{"compound": "tetragonal Na2BaIrO4", "space_group": "I-4m2", "method": "SevenNet-0 (machine-learned potential)", "cell volume V (16 atoms) [Å³]": 264.9}